Computed values

rhombohedral BaNb2V2O11 (space group #166), O vacancy defect (Va_O), defect on 9d at 0.5, 0, 0.5, under the growth conditions where it forms most easily; r2SCAN with HSE06 band edges (remark: further charges may be stable; By its imaginary polar vibration the perfect crystal would distort at 0 K, and these numbers are for the undistorted form); formation energy (charge +2, Fermi level at VBM): -4.55 eV; formation energy (charge +1, Fermi level at VBM): -0.98 eV; formation energy (charge 0, Fermi level at VBM): 2.60 eV
cubic Ba2InNbO6 (space group #225), K on the Ba site (KBa), under the most favorable growth conditions for the defect; r2SCAN with HSE06 band edges; formation energy (charge +1, Fermi level at VBM): 1.20 eV; formation energy (charge 0, Fermi level at VBM): 1.49 eV; formation energy (charge -1, Fermi level at VBM): 2.10 eV
TmAcWO6 (space group P312), O vacancy, in the growth that favours it most; r2SCAN with HSE06 band edges (remark: further charges may be stable); formation energy (charge +2, Fermi level at VBM): -4.71 eV; formation energy (charge +1, Fermi level at VBM): -1.23 eV; formation energy (charge 0, Fermi level at VBM): 2.55 eV
La3ZnAlS7 (space group P63), Al vacancy, in the growth that favours it most; r2SCAN with HSE06 band edges (remark: further charges may be stable); formation energy (charge +3, Fermi level at VBM): -0.35 eV; formation energy (charge +2, Fermi level at VBM): 0.61 eV; formation energy (charge +1, Fermi level at VBM): 1.57 eV; formation energy (charge 0, Fermi level at VBM): 3.28 eV; formation energy (charge -1, Fermi level at VBM): 4.19 eV; formation energy (charge -2, Fermi level at VBM): 6.13 eV
rhombohedral Sr2CuO2Br (space group #166), Sr on the Cu site (SrCu), under the most favorable growth conditions for the defect; r2SCAN with HSE06 band edges; formation energy (charge +1, Fermi level at VBM): 0.36 eV; formation energy (charge 0, Fermi level at VBM): 3.76 eV; formation energy (charge -1, Fermi level at VBM): 7.62 eV
monoclinic Cu2HgGeSeS3 (space group #8), Al on the Ge site (AlGe), under the most favorable growth conditions for the defect; r2SCAN with HSE06 band edges; formation energy (charge 0, Fermi level at VBM): 1.06 eV; formation energy (charge -1, Fermi level at VBM): 1.10 eV
cubic CdTe, H interstitial defect (H_i), under the most favorable growth conditions for the defect; r2SCAN+rVV10 with HSE06 band edges; formation energy (charge +1, Fermi level at VBM): 1.06 eV; formation energy (charge -1, Fermi level at VBM): 3.36 eV
monoclinic Ca2PtSnO6 (space group #14), Pt vacancy defect (VPt), under the most favorable growth conditions for the defect; r2SCAN with HSE06 band edges (remark: further charges may be stable); formation energy (charge +2, Fermi level at VBM): 6.46 eV; formation energy (charge +1, Fermi level at VBM): 7.22 eV; formation energy (charge 0, Fermi level at VBM): 6.99 eV; formation energy (charge -2, Fermi level at VBM): 9.06 eV; formation energy (charge -3, Fermi level at VBM): 9.50 eV; formation energy (charge -4, Fermi level at VBM): 10.63 eV
KH (space group Fm-3m), interstitial H, in equilibrium with the phases into which the crystal would decompose; r2SCAN with HSE06 band edges (remark: further charges may be stable); formation energy (charge +1, Fermi level at VBM): -1.10 eV; formation energy (charge 0, Fermi level at VBM): 2.04 eV; formation energy (charge -1, Fermi level at VBM): 4.97 eV
trigonal Mg2Al2Se5 (space group #164), H interstitial defect (H_i), under the most favorable growth conditions for the defect; r2SCAN+rVV10 with HSE06 band edges; formation energy (charge +1, Fermi level at VBM): 0.53 eV; formation energy (charge -1, Fermi level at VBM): 2.31 eV
triclinic KNa2P3O9 (space group #2), H interstitial defect (H_i), under the most favorable growth conditions for the defect; r2SCAN with HSE06 band edges; formation energy (charge +1, Fermi level at VBM): -1.96 eV; formation energy (charge -1, Fermi level at VBM): 5.96 eV
BaSb2O6 (space group P-31m), C on O's site, in the growth that favours it most; r2SCAN with HSE06 band edges (remark: further charges may be stable); formation energy (charge -2, Fermi level at VBM): 14.04 eV
monoclinic As2Se2S (space group #12), F on the Se site (FSe), Wyckoff position 4i (0.48, 0, 0.72), at the chemical potential limit that most favours the defect; r2SCAN+rVV10 with HSE06 band edges; formation energy (charge +1, Fermi level at VBM): 0.22 eV; formation energy (charge 0, Fermi level at VBM): 1.02 eV; formation energy (charge -1, Fermi level at VBM): 1.44 eV
rhombohedral Al4C3 (space group R-3m), Mg on Al's site, site 6c at 0 0 0.29, in the growth that favours it most; r2SCAN with HSE06 band edges; formation energy (charge 0, Fermi level at VBM): 1.31 eV; formation energy (charge -1, Fermi level at VBM): 1.41 eV
triclinic Au3ScO6 (space group #2), Au vacancy defect (VAu), defect on 1e at 0.5, 0.5, 0, at the chemical potentials of the phases the host would decompose to; r2SCAN with HSE06 band edges (remark: further charges may be stable); formation energy (charge +1, Fermi level at VBM): 2.92 eV; formation energy (charge -1, Fermi level at VBM): 4.96 eV; formation energy (charge -3, Fermi level at VBM): 8.01 eV
ZnAl2O4 spinel, Mg on the Al site (MgAl), under the most favorable growth conditions for the defect; r2SCAN with HSE06 band edges (remark: further charges may be stable); formation energy (charge +1, Fermi level at VBM): 2.47 eV; formation energy (charge 0, Fermi level at VBM): 1.79 eV; formation energy (charge -1, Fermi level at VBM): 2.86 eV